Computed values

[r2SCAN meta-GGA] NdNiAl2 in Cmcm, No. 63: unit cell volume = 304.2 Å³, number of formula units Z = 4
[DFT (PBE)] zinc-blende ZnS in F-43m, No. 216: unit cell volume (Z = 4) = 161.0 Å³
[r2SCAN meta-GGA] ScAl(BO3)2 in R-3, No. 148: unit cell volume (hexagonal axes) = 267.6 Å³, number of atoms in the cell = 30
[MACE-MPA-0 (machine-learned potential)] SiGe in C2/m, No. 12: unit cell volume = 521.7 Å³, number of atoms in the cell = 24
[r2SCAN+U] LiFe2NbO6 in Fdd2, No. 43: unit cell volume (Z = 8) = 869.6 Å³
[PET-OMAD-S (machine-learned potential)] Ni2InSn in Fm-3m, No. 225: unit cell volume = 242.1 Å³, number of atoms in the cell = 16, volume per atom = 15.13 Å³
[r2SCAN meta-GGA] ErTaO4 (erbium tantalate) in P2/c, No. 13: unit cell volume (Z = 2) = 143.6 Å³, volume per atom = 11.97 Å³
[r2SCAN meta-GGA] Ca2PdZn in P4/mmm, No. 123: unit cell volume = 91.16 Å³, number of atoms in the cell = 4, volume per atom = 22.79 Å³
[r2SCAN+rVV10] Na2PoCl6 in Pnnm, No. 58: unit cell volume = 491.9 Å³, number of formula units Z = 2, volume per atom = 27.33 Å³
[r2SCAN meta-GGA] ScAgAs2 in P4/nmm, No. 129: unit cell volume (Z = 2) = 149.7 Å³, volume per atom = 18.71 Å³
[GFN1-xTB (tight binding)] Ga3AlP4 in P3m1, No. 156: unit cell volume = 177.8 Å³, number of formula units Z = 1, volume per atom = 22.23 Å³
[r2SCAN+SOC] Nb2InC in R3m: unit cell volume (hexagonal axes, 12 atoms) = 189.3 Å³, volume per atom = 15.78 Å³
[r2SCAN meta-GGA] Ba2CaB2Se6 in C2/m, No. 12: unit cell volume = 610.0 Å³, number of atoms in the cell = 22
[PET-OMAD-S (machine-learned potential)] Rb2PdO2 in Immm, No. 71: unit cell volume = 175.7 Å³, number of formula units Z = 2
[r2SCAN meta-GGA] Sr2CrTaO6 in I4/m, No. 87 (remark: not the ground state): unit cell volume (20 atoms) = 246.3 Å³, volume per atom = 12.31 Å³
[r2SCAN meta-GGA] BaSrTh2O6 in R3, No. 146: unit cell volume (hexagonal axes) = 537.6 Å³, number of formula units Z = 3, volume per atom = 17.92 Å³
[LAK] AuSbSSe in R3m, No. 160: unit cell volume (hexagonal axes, Z = 3) = 360.9 Å³
[r2SCAN meta-GGA] La6NiRhIn2 in P-1, No. 2: unit cell volume = 323.0 Å³, number of atoms in the cell = 10, volume per atom = 32.30 Å³
[r2SCAN+rVV10] Sr5Ca2Bi5 in C2/m, No. 12: unit cell volume = 951.8 Å³, number of formula units Z = 2, volume per atom = 39.66 Å³
[DFT-LDA] Sr2Mg2HfScPt4 in C222, No. 21: unit cell volume (20 atoms) = 427.1 Å³
[r2SCAN meta-GGA] Sc4PSe3 in Cmmm, No. 65: unit cell volume (Z = 2) = 320.6 Å³, volume per atom = 20.04 Å³
[HSE06 hybrid DFT] TiHfMn4 in P-3m1, No. 164: unit cell volume = 154.6 Å³, number of formula units Z = 2
[r2SCAN meta-GGA] Zr5Ir3N in I4/mcm, No. 140: unit cell volume (Z = 4) = 654.5 Å³
[HSE06 hybrid DFT] MnSb4O12 in P1: unit cell volume (Z = 1) = 200.1 Å³
[r2SCAN meta-GGA] Y2Pd3AuGe4 in P-4m2, No. 115: unit cell volume (10 atoms) = 186.6 Å³, volume per atom = 18.66 Å³
[r2SCAN+rVV10] Pb4SBr6 in Imm2, No. 44: unit cell volume (Z = 2) = 670.8 Å³, volume per atom = 30.49 Å³
[SevenNet-l3i5 (machine-learned potential)] AlCu in Pm-3m, No. 221: unit cell volume (Z = 1) = 26.63 Å³
[r2SCAN meta-GGA] OsBe3 in I4/mmm, No. 139: unit cell volume = 75.68 Å³, number of atoms in the cell = 8
[r2SCAN meta-GGA] Sc4SbSeI4 in P2/m, No. 10: unit cell volume (10 atoms) = 302.1 Å³
[SevenNet-l3i5 (machine-learned potential)] Au2In in P6_3/mmc, No. 194: unit cell volume (6 atoms) = 118.0 Å³
[r2SCAN meta-GGA] Mn3B2 in Cmmm, No. 65: unit cell volume (10 atoms) = 96.60 Å³, volume per atom = 9.660 Å³
[r2SCAN meta-GGA] Sc3PtO in Cmcm, No. 63: unit cell volume = 329.6 Å³, number of atoms in the cell = 20